DFT results

BaSrCaMgSi2O8 (P3m1), holes; HSE06+SOC; thermopower S with 1e+18 carriers/cm³ at 300 K: 776 uV/K; thermopower S with 1e+19 carriers/cm³ at 300 K: 577 uV/K; thermopower S with 1e+20 carriers/cm³ at 300 K: 380 uV/K; thermopower S with 1e+21 carriers/cm³ at 300 K: 188 uV/K
ordered Ba₀.₅Sr₁.₅Si (Pmc2₁), CB electrons; r2SCAN+SOC (remark: The undoped crystal's own electrons and holes change the coefficient by 10 μV/K or more up to 10¹⁸ per cm³ at 600 K and up to 10¹⁹ at 900 K, and the second set's often at heavier doping and lower temperature too. Those values hang on the gap, and on giving electrons and holes the same relaxation time. r2SCAN usually makes a gap too narrow. HSE06 gives these bands a gap of 0.56 eV); thermopower S with 1e+18 carriers/cm³ at 300 K: -326 uV/K; thermopower S with 1e+19 carriers/cm³ at 300 K: -149 uV/K; thermopower S with 1e+20 carriers/cm³ at 300 K: -46 uV/K
LaInTeO₆ (P312), CB electrons; HSE06+SOC; thermopower S with 1e+18 carriers/cm³ at 300 K: -398 uV/K; thermopower S with 1e+19 carriers/cm³ at 300 K: -208 uV/K; thermopower S with 1e+20 carriers/cm³ at 300 K: -66 uV/K
ordered Mg₀.₅Zn₀.₅SnAs₂ (I-4), mobile holes (h⁺); HSE06+SOC; thermopower S with 1e+18 carriers/cm³ at 300 K: 449 uV/K; thermopower S with 1e+19 carriers/cm³ at 300 K: 259 uV/K; thermopower S with 1e+20 carriers/cm³ at 300 K: 106 uV/K; thermopower S with 1e+21 carriers/cm³ at 300 K: 41 uV/K
Al8SbAs7 (F-43m), holes; HSE06+SOC; thermopower S with 1e+18 carriers/cm³ at 300 K: 466 uV/K; thermopower S with 1e+19 carriers/cm³ at 300 K: 272 uV/K; thermopower S with 1e+20 carriers/cm³ at 300 K: 112 uV/K; thermopower S with 1e+21 carriers/cm³ at 300 K: 40 uV/K
GaTiSbO6 (P42nm), holes; r2SCAN+SOC; thermopower S with 1e+18 carriers/cm³ at 300 K: 550 uV/K; thermopower S with 1e+19 carriers/cm³ at 300 K: 354 uV/K; thermopower S with 1e+20 carriers/cm³ at 300 K: 169 uV/K; thermopower S with 1e+21 carriers/cm³ at 300 K: 44 uV/K
Ba₂ZnBiP (P2₁/m), mobile holes (h⁺); HSE06+SOC; thermopower S with 1e+18 carriers/cm³ at 300 K: 330 uV/K; thermopower S with 1e+19 carriers/cm³ at 300 K: 156 uV/K; thermopower S with 1e+20 carriers/cm³ at 300 K: 60 uV/K
Tl₂HgSiSe₄ (I-42m), mobile holes (h⁺); HSE06+SOC; thermopower S with 1e+18 carriers/cm³ at 300 K: 493 uV/K; thermopower S with 1e+19 carriers/cm³ at 300 K: 296 uV/K; thermopower S with 1e+20 carriers/cm³ at 300 K: 114 uV/K; thermopower S with 1e+21 carriers/cm³ at 300 K: 24 uV/K